crystal & symmetry & functional & result \\
\hline
triclinic Rb4CoO3 & P-1 & PBE+U & unit cell volume 383.0 Å³; number of atoms in the cell 16; volume per atom 23.94 Å³ \\
NaSnGaF6 & P3 & r²SCAN+rVV10 & unit cell volume (9 atoms) 117.3 Å³ \\
tetragonal Zr3Pd4Bi2As2 & I-42m & r²SCAN+SOC & unit cell volume 488.7 Å³; number of formula units Z 2 \\
tetragonal LiZnAsO4 & I-4 & r²SCAN+rVV10 & unit cell volume (Z = 2) 176.0 Å³; volume per atom 12.57 Å³ \\